DFT results

V5Rh4Pt in P4/mmm, no. 123 was studied in r2SCAN meta-GGA, where its energy above hull equals 43 meV/atom, its cohesive energy equals 5.53 eV/atom, its states at Fermi level equals 0.90 per eV per atom, its unenhanced Sommerfeld coefficient equals 21.3 mJ/(mol K²), its density equals 10.53 g/cm³ and its formation energy with spin-orbit coupling equals -0.444 eV/atom.